Computed values

Crystal & Symmetry & Case & Method & Remark & Result \\
\hline
bulk 2H-tungsten(IV) selenide & P6$_3$/mmc & P hopping between interstitial positions, neutral, unpaired electrons: 1 & HSE & - & migration barrier in the (0 0 1) plane 2.06 eV \\
tetragonal stannous oxide & P4/nmm & Ta hopping between interstitial positions, +2 charge state, unpaired electrons: 1 & HSE & r2SCAN's barrier changed by +0.33 eV from the smaller supercell to the larger, so it may not be converged in the cell's size; In r2SCAN a form with the displaced host atom further from the guest, or the host further rearranged, lies up to 0.5 eV below the lowest compact form & migration barrier in the (0 0 1) plane 1.86 eV \\
ZnS & F-43m & Na migration by the interstitial mechanism, zinc-blende, charge +1 & r²SCAN & - & 3D migration barrier 0.98 eV \\
SnO2 & P42/mnm & As migration by the interstitial mechanism, rutile, charge +3 & r²SCAN & r2SCAN's barrier changed by -0.36 eV from the smaller supercell to the larger, so it may not be converged in the cell's size & 3D migration barrier 1.67 eV \\
zinc-blende boron monoarsenide & F$\bar{4}$3m & Be hopping between interstitial positions, +2 charge state & r²SCAN & - & 3D migration barrier 1.22 eV \\
MgO & - & Cu migration by the interstitial mechanism, rock-salt, charge +1 & RPA+ on r2SCAN's orbitals & this method missed its lab check & 3D migration barrier 0.28 eV \\
GeO2 & P3121 & Sb migration by the interstitial mechanism, α-quartz, charge +3 & r²SCAN & - & energy barrier for migration along [0 0 1] 0.92 eV; activation barrier for 3D migration (upper bound) 1.00 eV \\
cadmium(II) telluride & - & Mn hopping between interstitial positions, +2 charge state, unpaired electrons: 5 & r²SCAN & The lowest form's or the saddle's largest moves, in the smaller cell and then in HSE06, add up to over 0.8 Å, so HSE06's value is less sure & 3D migration barrier 0.60 eV \\
Sc2O3 & Ia-3 & S migration by the interstitial mechanism, bixbyite, charge +2 & r²SCAN & - & 3D migration barrier 1.30 eV \\
β-trisilicon tetranitride & P6$_3$/m & Zn hopping between interstitial positions, +2 charge state & r²SCAN & The lowest form's or the saddle's largest moves, in the smaller cell and then in HSE06, add up to over 0.8 Å, so HSE06's value is less sure & energy barrier for migration along [0 0 1] 0.03 eV \\
hexagonal boron nitride & - & V$_{N}$-mediated P$_{N}$ diffusion, +1 charge state & HSE & r2SCAN's value in the smaller cell, where this and the later corrections are taken, differs from the larger cell's by 0.21 eV; this method missed its lab check & migration barrier in the (0 0 1) plane 5.50 eV \\
ordered zinc-blende In$_{0.5}$Ga$_{0.5}$As & P$\bar{4}$m2 & Br hopping between interstitial positions, -1 charge state & r²SCAN & - & migration barrier in the (0 0 1) plane 0.98 eV; activation barrier for 3D migration (upper bound) 1.37 eV \\